First-principles data

According to PET-OMat-S (machine-learned potential), VZrTi2N4 (P4/mmm, tetragonal) has a lowest optical phonon frequency at Γ (imaginary shown as negative) of 118.4 1/cm. According to PET-OMat-S (machine-learned potential), B2 MgAu (Pm-3m) (-2.4% uniaxial strain along [001]) has a lowest optical phonon frequency at Γ (imaginary shown as negative) of 188.3 1/cm. According to DFT-PBE, TiTaW2 (P4/mmm, tetragonal) has a lowest optical phonon frequency at Γ (imaginary shown as negative) of 109.8 1/cm. According to DFT-PBEsol, ordered Cd0.5Hg0.5S0.5Se0.5 (R3m, rhombohedral) (at 1 GPa) has a lowest optical phonon frequency at Γ (imaginary shown as negative) of 26.91 1/cm. At the DFT-PBEsol level, BaCu2O2 (I4/mmm, tetragonal) shows a lowest optical phonon frequency at Γ (imaginary shown as negative) of -242.8 1/cm. According to PET-MAD-S 1.6 (machine-learned potential), BaScGeH (P-6m2, hexagonal) has a lowest optical phonon frequency at Γ (imaginary shown as negative) of -134.6 1/cm. According to rVV10, SnMoS3Se (P3m1, trigonal) has a lowest optical phonon frequency at Γ (imaginary shown as negative) of -78.41 1/cm. According to DFT-PBEsol, Ga2AlN3 (P3m1, trigonal) (+2% biaxial strain in the (0001) plane) has a lowest optical phonon frequency at Γ (imaginary shown as negative) of 125.3 1/cm, a directionally averaged lattice thermal conductivity κL at 300 K of 102.6 W/m·K, a κL perpendicular to c at 300 K of 114.9 W/m·K, a c-axis phonon thermal conductivity κph at T = 300 K of 78.01 W/m·K and a directionally averaged lattice thermal conductivity at 300 K without isotope scattering of 111.6 W/m·K.